crystal, symmetry, theory, result
tetragonal Cd2Ni, P4/mmm, DFT (r2SCAN), volume of the unit cell 56.82 Å³; number of atoms in the cell 3; volume per atom 18.94 Å³
cubic PtRbCsCl6, F-43m, DFT (PBEsol), volume of the unit cell 1015 Å³; number of formula units Z 4; volume per atom 28.19 Å³